First-principles data

When a Ni4Ge3Si(100) slab (No. 6) (Ge-terminated, with Ni beneath and, on the other side, Ge-terminated, with 2 Ni beneath) is calculated with r2SCAN meta-GGA, the avg. surface energy γ_s is 1.93 J m-2 and the mean tensile surface stress averaged over in-plane directions is 2.4 N/m.

When a Ba3InO(100) slab (No. 221) (BaIn-terminated, with Ba2O beneath and, on the other side, Ba2O-terminated, with BaIn beneath) is calculated with r2SCAN+rVV10, the avg. surface energy γ_s is 0.57 J m-2 and the mean tensile surface stress averaged over in-plane directions is 0.7 N/m.

When a Sr2MnTe2F2(201) slab (No. 115) (Sr-terminated, with half a plane of F and Te beneath and, on the other side, Mn-terminated, with Te, Sr, half a plane of F and Te beneath) is calculated with r2SCAN meta-GGA, the avg. surface energy γ_s is 0.66 J m-2, the depth of empty surface states below the conduction band minimum is 0.64 eV and the mean tensile surface stress averaged over in-plane directions is -0.2 N/m.

We ran r2SCAN meta-GGA on an anti-CdI2-type dititanium monoxide(10-10) slab (No. 164) (Ti-terminated, with Ti beneath and, on the other side, O-terminated, with Ti beneath) and found that its avg. surface energy γ_s is 2.45 J m-2 and its mean tensile surface stress averaged over in-plane directions is 1.2 N/m.

When the (11-1) surface of Cu2MgSiTe3S (Cm) (ending in half a plane of Mg over S and, on the other side, ending in half a plane of Mg over Te) is calculated with r2SCAN+rVV10, the avg. surface energy γ_s is 0.57 J m-2 and the mean tensile surface stress averaged over in-plane directions is -0.3 N/m.

We ran r2SCAN+rVV10 on the (101) surface of Cu2MgSiTe4 (I-42m) (ending in half a plane of Mg over Te) and found that its avg. surface energy γ_s is 0.53 J m-2, its offset of occupied surface levels above the VB edge is 0.24 eV and its mean tensile surface stress averaged over in-plane directions is -0.2 N/m.

We ran r2SCAN meta-GGA on the (010) surface of CaCTeO5 (Pbca) (ending in O over Ca and, on the other side, ending in O over Te) and found that its avg. surface energy γ_s is 0.57 J m-2, its offset of occupied surface levels above the VB edge is 0.45 eV, its depth of empty surface states below the conduction band minimum is 0.72 eV and its mean tensile surface stress averaged over in-plane directions is 0.8 N/m.

We ran r2SCAN meta-GGA on a Ce5AgSn3(10-11) slab (No. 193) (Sn-terminated, with Ce beneath and, on the other side, Ce-terminated, with Ag beneath) and found that its avg. surface energy γ_s is 0.97 J m-2 and its mean tensile surface stress averaged over in-plane directions is 1.3 N/m.

We ran r2SCAN meta-GGA on a CuNiCr4Se8(110) slab (No. 216) (Cr2Se4-terminated, with CuNiCr2Se4 beneath and, on the other side, CuNiCr2Se4-terminated, with Cr2Se4 beneath) and found that its avg. surface energy γ_s is 0.83 J m-2 and its mean tensile surface stress averaged over in-plane directions is 0.3 N/m.

When the (011) surface of MnCoAl12 (Amm2) (ending in Al over Al, 2 Al, 2 Al, Al and Mn and, on the other side, ending in 2 Al over 2 Al, Al and Co) is calculated with r2SCAN meta-GGA, the avg. surface energy γ_s is 1.25 J m-2 and the mean tensile surface stress averaged over in-plane directions is 1.5 N/m.

When a Be2Si2As3P(11-1) slab (No. 5) (BeSiAsP-terminated, with BeAs beneath and, on the other side, SiAs-terminated, with BeAs beneath) is calculated with r2SCAN meta-GGA, the avg. surface energy γ_s is 1.04 J m-2, the depth of empty surface states below the conduction band minimum is 0.67 eV and the mean tensile surface stress averaged over in-plane directions is 0.7 N/m.

When a Nb9PdAs7(10-10) slab (No. 174) (Nb-terminated, with Pd and NbAs beneath and, on the other side, As-terminated, with NbAs beneath) is calculated with r2SCAN meta-GGA, the avg. surface energy γ_s is 1.74 J m-2 and the mean tensile surface stress averaged over in-plane directions is 0.1 N/m.